Simulation summary

r²SCAN+rVV10 predicts that C14H16B2F4N4 in P21/c has an E_f of -0.51 eV/atom.

r²SCAN+rVV10 predicts that C6H14I4N2O2Zn in P-1 has an E_hull of 95 meV/atom, an E_coh of 3.93 eV/atom, a calculated density of 2.93 g/cm³ and a ΔHf (incl. SOC) of -0.421 eV/atom.